Computed values

CuNi₇Rh₂ (#2) | r²SCAN | nearest neighbours (Ni–Ni): 2.49 Å | nearest neighbours (Ni–Rh): 2.50 Å | nearest neighbours (Ni–Cu): 2.51 Å
Cu₂O₁₀P₂Pu (#12) | r2SCAN+U | nearest neighbours (P–O): 1.51 Å | nearest neighbours (Pu–O): 1.76 Å | nearest neighbours (Cu–O): 1.95 Å
MgO₄Ti₂ (#4) | r2SCAN+U | nearest neighbours (Ti–O): 1.91 Å | nearest neighbours (Mg–O): 2.04 Å
I₅K₄Rb (#139) | r2SCAN+rVV10 | nearest neighbours (K–I): 3.49 Å | nearest neighbours (Rb–I): 3.54 Å
L12 Al₃Yb | r²SCAN | nearest neighbours (Yb–Al): 2.97 Å
FePt₁₂Zn₃ (#123) | r²SCAN | nearest neighbours (Fe–Pt): 2.73 Å | nearest neighbours (Pt–Pt): 2.73 Å | nearest neighbours (Pt–Zn): 2.74 Å
Cu3PS4 (Pmn21) | r²SCAN | nearest neighbours (P–S): 2.08 Å | nearest neighbours (Cu–S): 2.26 Å
C₁₀H₁₈MnN₂O₈ (#14) | r2SCAN+rVV10 | nearest neighbours (H–O): 0.99 Å | nearest neighbours (H–C): 1.09 Å | nearest neighbours (C–O): 1.24 Å | nearest neighbours (N–C): 1.33 Å | nearest neighbours (Mn–O): 2.15 Å